First-principles data

At the r2SCANh level, Ba2SrBiP (P-6m2) shows a calculated least direct gap of 1.34 eV and a density of 5.04 g/cm³.